Calculated properties

PBEsol+DMFT gives 3R-AlCuO$_{2}$ (uniaxially strained by -1% along [0001]) a maximum dynamically screened moment of a d shell in the paramagnetic state of 0.000 Bohr magnetons and a largest equal-time local magnetic moment of any d shell of 0.369 Bohr magnetons.
PBEsol+DMFT predicts that MnCs$_{2}$F$_{4}$ [#139] has a maximum dynamically screened moment of a d shell in the paramagnetic state of 4.915 Bohr magnetons and a largest equal-time local magnetic moment of any d shell of 4.923 Bohr magnetons.
PBEsol+DMFT predicts that MnFeSe$_{3}$ [#11] has a maximum dynamically screened moment of a d shell in the paramagnetic state of 3.487 Bohr magnetons and a largest equal-time local magnetic moment of any d shell of 3.703 Bohr magnetons.
PBEsol+DMFT predicts that WNb$_{2}$CN$_{2}$ [#38] (under +4.5% shear between [010] and [001]) has a maximum dynamically screened moment of a d shell in the paramagnetic state of 0.000 Bohr magnetons, a largest equal-time local magnetic moment of any d shell of 1.630 Bohr magnetons and a quasiparticle mass enhancement 1/Z of 1.051.